First-principles data

- Co2CrGa in #225, (110) surface: RPBE adsorption energy of C by RPBE 1.246 eV, adsorption energy of CH3 by RPBE 0.51 eV, adsorption energy of C less that of CH3 by RPBE 0.74 eV